Calculated properties

Ta3Ir5 [Amm2] was studied in LDA, where its density of electronic states g(E) within roughly 0.2 eV on either side of the Fermi level equals 0.564 states/eV per atom.
Within r²SCAN, Ti6C2N [P4_2/mnm] is found to have an avg. Im ε_inter for λ from 800 to 2500 nm of 21.
Within r²SCAN, BaMgPt2Ga2 [P-3m1] is found to have a magnitude of e²qQ/h at the Mg site of 5.03 MHz, a highest Mg NQR frequency of 1.51 MHz, a principal EFG component V_zz at the Ga site of 7.01 ×10²¹ V/m², an electric field gradient asymmetry η at the gallium nucleus of 0.00, a magnitude of e²qQ/h at the Ga site of 29.0 MHz and a highest Ga NQR frequency of 14.5 MHz.
A C_i center in non-crystalline Sc2O3 (mean over sites) was studied in HSE (remark: this method failed its lab check; a learned potential made the glass), where its (3+/4+) level relative to the valence band maximum equals 3.71 eV, its (3+/4+) level's depth below the conduction band minimum equals 1.78 eV, its (2+/3+) level relative to the valence band maximum equals 2.23 eV, its (2+/3+) level's depth below the conduction band minimum equals 3.25 eV, its (+/2+) level relative to the valence band maximum equals 3.72 eV and its (+/2+) level's depth below the conduction band minimum equals 1.76 eV.